Calculated properties

Q: What does DFT (PBEsol) give for Mo3IrPtAl3 in R3, #146?
A: The unit cell volume (hexagonal axes) is 355.6 Å³ and the number of atoms in the cell is 24.

Task: estimate the DFT-LDA result for HfRuIrAl in F-43m, #216.
Answer: cell volume 236.0 Å³ and number of atoms in the cell 16

Q: What does r2SCAN meta-GGA give for CsNaHgO2 in I4mm, #107?
A: The volume of the conventional unit cell (Z = 2) is 243.6 Å³ and the volume per atom is 24.36 Å³.

Q: What does optB88-vdW give for B1 LaSe?
A: The unit cell volume is 227.3 Å³ and the number of formula units Z is 4.

Q: What does r2SCAN meta-GGA give for Ti2MoB6 in P6/mmm, #191?
A: The unit cell volume (Z = 1) is 77.04 Å³ and the volume per atom is 8.560 Å³.

Q: What does DFT (PBEsol) give for Ba4SrO5 in I4/m, #87?
A: The unit cell volume (20 atoms) is 397.9 Å³.

Q: What does r2SCAN meta-GGA give for K2NiCl5 in I4mm, #107?
A: The unit cell volume (16 atoms) is 437.8 Å³ and the volume per atom is 27.37 Å³.

Task: estimate the r²SCAN+SOC result for CuAl4 in R-3m.
Answer: cell volume (hexagonal axes) 223.8 Å³ and number of formula units Z 3

Task: estimate the r²SCAN+rVV10 result for SnSeS in P2/m, #10.
Answer: conventional cell volume 150.5 Å³ and number of formula units Z 2

Task: estimate the TM result for CuTiGe in I4/mmm, #139.
Answer: unit cell volume (12 atoms) 170.9 Å³ and volume per atom 14.24 Å³

Q: What does r2SCAN meta-GGA give for BaYTa2N5 in P4/mmm, #123?
A: The cell volume V (9 atoms) is 125.9 Å³.

Task: estimate the r²SCAN+D3(BJ) result for MgZnCl4 in P-4m2, #115.
Answer: volume of the unit cell (6 atoms) 147.2 Å³

Q: What does DFT (PBEsol) give for InGaScAlS6 in R3, #146?
A: The cell volume V (hexagonal axes) is 580.1 Å³ and the number of atoms in the cell is 30.

Q: What does vdW-DF3-opt1 give for LaRu2Ga2B in P4/mmm, #123?
A: The volume of the unit cell (6 atoms) is 97.60 Å³ and the volume per atom is 16.27 Å³.

Task: estimate the DFT (PBEsol) result for ZrO2 in Pca21, #29.
Answer: cell volume V 133.8 Å³ and number of atoms in the cell 12

Task: estimate the rVV10 result for BiNbO4 in Cmc21, #36.
Answer: volume of the unit cell (Z = 4) 339.8 Å³

Task: estimate the r²SCAN+rVV10 result for LiRhBi in F-43m.
Answer: unit cell volume (Z = 4) 237.7 Å³

Q: What does DFT (PBE) give for Ti2Sb in Cmce, #64?
A: The unit cell volume (Z = 8) is 457.2 Å³.

Task: estimate the MACE-MPA-0 (machine-learned potential) result for Co3Pt2Al3 in R-3m.
Answer: unit cell volume (hexagonal axes, 24 atoms) 320.5 Å³ and volume per atom 13.35 Å³

Q: What does HSE06 hybrid DFT give for Ti2AgAl3 in Cmmm, #65?
A: The volume of the unit cell (12 atoms) is 192.9 Å³.

Q: What does PET-MAD-S 1.6 (machine-learned potential) give for HfNbGaC in Pm, #6?
A: The conventional cell volume is 121.6 Å³ and the number of atoms in the cell is 8.

Q: What does SG4 give for Ta4N3 in I4/mmm, #139?
A: The volume of the conventional unit cell is 162.4 Å³ and the number of atoms in the cell is 14.

Q: What does rVV10 give for ScBN2 in P-6m2, #187?
A: The cell volume V (4 atoms) is 59.28 Å³.

Task: estimate the PET-OMat-S (machine-learned potential) result for TiNiSi2 in Pmn21, #31.
Answer: volume of the conventional unit cell (Z = 2) 104.6 Å³

Task: estimate the EAM (force field) result for body-centered cubic V.
Answer: volume of the unit cell (2 atoms) 27.82 Å³

Task: estimate the DFT (PBEsol) result for Sb3Ga2N5 in I-4m2, #119.
Answer: unit cell volume (20 atoms) 301.0 Å³

Task: estimate the MS-B86bl result for Ti4P5 in I4/m, #87.
Answer: cell volume V (18 atoms) 302.0 Å³

Q: What does HSE06 hybrid DFT give for HfPd3 in Pm-3m?
A: The cell volume (4 atoms) is 63.14 Å³.

Q: What does OFR2 give for Mn2AlPt in P4/mmm, #123 (remark: not the ground state)?
A: The cell volume is 55.66 Å³, the number of formula units Z is 1 and the volume per atom is 13.91 Å³.

Task: estimate the SevenNet-l3i5 (machine-learned potential) result for Au3MgZn2 in P-3m1, #164.
Answer: unit-cell volume 101.2 Å³ and number of formula units Z 1

Task: estimate the r²SCAN+rVV10 result for W3SeF16 in P-1, #2.
Answer: volume of the conventional unit cell (Z = 2) 595.6 Å³

Task: estimate the MACE-MPA-0 (machine-learned potential) result for VMoB3 in Cmcm, #63.
Answer: cell volume V 177.1 Å³, number of formula units Z 4 and volume per atom 8.855 Å³